{"formula": "Pb2NI", "sg": "R-3m", "xc": "LAK", "cell volume V (hexagonal axes) [Å³]": 331.4, "number of atoms in the cell": 12}
{"formula": "ThNi2", "sg": "Fd-3m", "xc": "MACE-MPA-0 (machine-learned potential)", "cell volume V (Z = 8) [Å³]": 397.6, "volume per atom [Å³]": 16.57}
{"formula": "Rb3Mn2CoF9", "sg": "P63/mmc", "xc": "PBE+U", "cell volume V (30 atoms) [Å³]": 483.3}
{"formula": "Y5Ge", "sg": "C2/m", "xc": "HSEsol", "cell volume V (12 atoms) [Å³]": 368.6, "volume per atom [Å³]": 30.72}
{"formula": "Li3NpO4", "sg": "I4/mmm", "xc": "r²SCAN+U", "cell volume V (16 atoms) [Å³]": 166.6}
{"formula": "TiGeO4", "sg": "R-3m", "xc": "r2SCAN", "cell volume V (hexagonal axes) [Å³]": 814.5, "number of atoms in the cell": 36, "volume per atom [Å³]": 22.63}
{"formula": "LaIrSi3", "sg": "I4mm", "xc": "PET-MAD-S 1.6 (machine-learned potential)", "cell volume V [Å³]": 180.7, "number of formula units Z": 2}
{"formula": "Ag2Ga2Se3S", "sg": "C2", "xc": "MACE-MPA-0 (machine-learned potential)", "cell volume V [Å³]": 398.4, "number of atoms in the cell": 16}